Computed values

compound	symmetry	method	result
Sn₂Tl₂Si₂O₇	P-3m1, #164	r2SCAN meta-GGA	hole mass (in the ab plane) 3.2 m_e; hole mass (along c) 1.3 m_e
Fr2NbAtBr5	I4mm	r2SCAN+rVV10	hole mass (in the ab plane) 1.7 m_e; hole mass (along c) 1.8 m_e
HfPbLi₂F₈	I-4, #82	r2SCAN meta-GGA	hole mass (in the ab plane) 16 m_e; hole mass (along c) 3.9 m_e
ZnLaCsSe₃	Cmcm, #63	r2SCAN+rVV10	hole mass (along a) 0.44 m_e; hole mass (along b) 4.1 m_e; hole mass (along c) 16 m_e